With r²SCAN+U+rVV10, we obtain for Yb2Cu3(TeO3)4Cl4 [P-1] a ⟨q_Bader⟩(Yb) of 2.24 e, a ⟨q_Bader⟩(Cu) of 1.18 e, a ⟨q_Bader⟩(Te) of 2.36 e, a ⟨q_Bader⟩(Cl) of -0.62 e and a ⟨q_Bader⟩(O) of -1.25 e.
Calculations on Y3Ag3TiSe8 [R-3m] with r²SCAN+rVV10 yield a ⟨q_Bader⟩(Ag) of 0.45 e, a ⟨q_Bader⟩(Y) of 1.94 e, a ⟨q_Bader⟩(Ti) of 1.79 e and a ⟨q_Bader⟩(Se) of -1.12 e.